Computed values

YBiTeO6 (space group P-31c), electrons
functional: r2SCAN+SOC
highest power factor over relaxation time (300 K): 14 ×10¹⁰ W/(m K² s)
highest power factor over relaxation time (600 K): 29 ×10¹⁰ W/(m K² s)
highest power factor over relaxation time (900 K): 34 ×10¹⁰ W/(m K² s)